Calculated properties

[r2SCAN+rVV10] Rb3Ta2AsS11 in Cc: cell volume = 1756 Å³, number of formula units Z = 4, volume per atom = 25.83 Å³
[DFT-PBEsol] Sr₄Te₃S in Pm3̄m: cell volume = 272.3 Å³, number of formula units Z = 1
[DFT-PBEsol] NaLiPd₃O₄ in Imm2: cell volume = 211.8 Å³, number of atoms in the cell = 18
[rVV10] C₂H₆Cl₂SO in P2₁: cell volume (24 atoms) = 301.9 Å³, volume per atom = 12.58 Å³
[r2SCAN+rVV10] AgCu₂TaTe₄ in P4̄2m: cell volume = 221.0 Å³, number of atoms in the cell = 8
[DFT (LDA)] TaPd₃ in Pmmn: cell volume (8 atoms) = 117.3 Å³
[SCAN] cubic perovskite CsCdF₃: cell volume (Z = 1) = 88.97 Å³
[DFT-PBE] CaMgSi in Pnma: cell volume (Z = 4) = 275.0 Å³, volume per atom = 22.92 Å³
[PET-OMAD-S+D3(BJ) (machine-learned potential)] Au₂CdSiTe₄ in I4̄2m: cell volume (16 atoms) = 469.1 Å³
[DFT-r2SCAN] Ba₄Si₃GeN₈ in P4̄: cell volume = 236.4 Å³, number of formula units Z = 1
[DFT-PBE] CaAu₂ZrSe₄ in I4̄m2: cell volume = 398.5 Å³, number of formula units Z = 2, volume per atom = 24.91 Å³
[r2SCAN+U] RbCr(C₂O₄)₂·2H₂O in C2/m: cell volume = 490.0 Å³, number of atoms in the cell = 40
[DFT-PBEsol] CuInAl in Fmmm: cell volume (Z = 8) = 405.7 Å³
[DFT-r2SCAN] CuScTe₂ in P3m1: cell volume = 103.8 Å³, number of atoms in the cell = 4, volume per atom = 25.95 Å³
[DFT-r2SCAN] V₃P₂ in P4/m: cell volume (Z = 4) = 262.8 Å³, volume per atom = 13.14 Å³
[DFT-PBEsol] K₂SrBe₂F₈ in R3̄m: cell volume (hexagonal axes) = 513.2 Å³, number of atoms in the cell = 39, volume per atom = 13.16 Å³
[AM05] Cd₂Ag₃ in Immm: cell volume = 178.6 Å³, number of atoms in the cell = 10
[HISS+SOC] CaMg₃Au₄ in P4/mmm: cell volume = 153.9 Å³, number of formula units Z = 1, volume per atom = 19.24 Å³
[DFT-r2SCAN] Sc₃Mo₈N₁₆ in P2/m: cell volume (54 atoms) = 568.1 Å³
[DFT-PBEsol] BaSrYSbO₆ in I4̄: cell volume (20 atoms) = 288.0 Å³
[DFT-r2SCAN] Pt₂Ag₃ in R3̄m: cell volume (hexagonal axes, Z = 3) = 242.7 Å³
[r2SCAN+rVV10] Ni₄CuAgAl₆ in C2/m: cell volume = 301.0 Å³, number of formula units Z = 2
[vdW-DF3-opt2] Sn2Te3 in R-3m: cell volume (hexagonal axes, Z = 3) = 472.0 Å³
[MACE-MPA-0 (machine-learned potential)] Zn₂GePbAs₄ in I4̄2m: cell volume (Z = 2) = 406.3 Å³
[GFN1-xTB (tight binding)] YGa₆AlN₈ in P4̄2m: cell volume = 201.7 Å³, number of formula units Z = 1
[MACE-MPA-0+D3(BJ) (machine-learned potential)] C10H20N6NiO8S2 in P-1: cell volume (47 atoms) = 474.8 Å³, volume per atom = 10.10 Å³
[DFT-r2SCAN] K₄(O₂)₃ in C2: cell volume (Z = 4) = 672.4 Å³
[PET-OMat-S (machine-learned potential)] cubic ZrC: cell volume = 104.5 Å³, number of atoms in the cell = 8, volume per atom = 13.06 Å³
[PET-OMat-S+D3(BJ) (machine-learned potential)] Cu2ZnGeSe4 in I-4: cell volume (Z = 2) = 345.7 Å³
[DFT-r2SCAN] InS in Pbca: cell volume (Z = 8) = 415.8 Å³, volume per atom = 25.99 Å³
[PET-OMat-S (machine-learned potential)] TiNbO₄ in Pc: cell volume (Z = 2) = 138.8 Å³, volume per atom = 11.57 Å³
[DFT-r2SCAN] Ba₂NiC₂ in P3̄m1: cell volume (Z = 1) = 114.0 Å³